Calculated properties

Formula, Space group, Case, Theory, Remark, Result, measured
La3TiAs5, #193, -, DFT-r2SCAN, -, heat of formation -1.44 eV per atom, -
Sr3LaRuZnO8, #38, -, HLE16, -, largest local magnetic moment (spin contribution) 2.078 Bohr magnetons, -
V2WCr, #225, -, DFT-r2SCAN, -, orbital-resolved DOS at EF for V 3d (eV⁻¹ per V atom) 0.59; orbital-resolved DOS at EF for W 5d (eV⁻¹ per W atom) 0.40; orbital-resolved DOS at EF for Cr 3d (eV⁻¹ per Cr atom) 0.70, -
Ca2(O2)F2, #12, -, DFT-HSE06, -, theoretical minimum direct band gap 6.29 eV; theoretical band gap in the presence of spin-orbit coupling 5.81 eV, -
fluorite-type SrCl2, Fm-3m, -, DFT-r2SCAN, -, D_calc 3.08 g/cm3; cohesive energy Ec 4.30 eV per atom, "density 3.052 g/cm³ (cubic, 298 K), cohesive energy 4.23 eV per atom (heats of formation)"
Na2ScO6I, R-3, "(11-20) surface, 8.2 Å film", DFT-PBEsol, -, conduction band minimum below the vacuum level 5.55 eV, -
AcAgHg, #187, -, DFT-r2SCAN, -, density of states at the Fermi level with spin-orbit coupling 0.62 per eV per atom, -
CsCl-type ZrCu, -, -, DFT-r2SCAN, -, Im ε_inter at ħω = 0.5 eV 48; Im ε_inter at ħω = 0.75 eV 53; Im ε_inter at ħω = 1 eV 40; Im ε_inter at ħω = 1.25 eV 24; Im ε_inter at ħω = 1.5 eV 18; Im ε_inter at ħω = 2 eV 13, -
ZrTiZnN, Cmcm, -, DFT-r2SCAN, -, intraband plasma frequency 3.06 eV; root mean square (RMS) electron velocity on the Fermi surface 3.15 ×10⁵ m/s; electrical resistivity times electron MFP 18.3 ×10⁻¹⁶ Ω m²; lowest plasma frequency ωp 2.36 eV; maximum plasma energy ħω_p 3.91 eV; figure of merit ρλ along the optimal transport axis 10.9 ×10⁻¹⁶ Ω m², -
Y4SnGe3, #8, -, MACE-MPA-0 (machine-learned potential), -, GH 48.03 GPa; VRH Young's modulus 118.3 GPa; highest phonon frequency at q = 0 for the cell used in the calculation 200.1 1/cm; mixing energy relative to YSn and YGe in the Cmcm structure 24.37 meV per atom; VRH Poisson's ratio 0.232; vL (polycrystal) 4.813 km/s, -
SrSeF6, #166, -, DFT-r2SCAN, -, formation energy relative to the convex hull 93 meV per atom; cohesive energy Ec 3.82 eV per atom; D_calc 4.32 g/cm3, -
LaIrGe, #198, -, r²SCAN+D3(BJ)-ATM, -, heat of formation -0.95 eV per atom, -
face-centered cubic Ag(111)/TiO2(100) [P4_2/mnm], -, -, r²SCAN+rVV10, this method failed a lab check: work of separation, work per unit area to separate the interface into two free surfaces 0.582 J/m^2, -
HfZr2Pd4Sb4, I-42m, -, DFT-r2SCAN, -, second-order elastic constant C11 161 GPa; second-order elastic constant C12 88.9 GPa; second-order elastic constant C13 87.6 GPa; second-order elastic constant C33 161 GPa; second-order elastic constant C44 51.2 GPa; second-order elastic constant C66 58.6 GPa, -
NaCu(IO3)3, #2, -, r²SCAN and HSE06, -, maximum polar LO phonon wavenumber 848 1/cm, -
Pu2TeF3, #12, -, DFT-r2SCAN, -, tellurium site moment -0.06 Bohr magnetons, -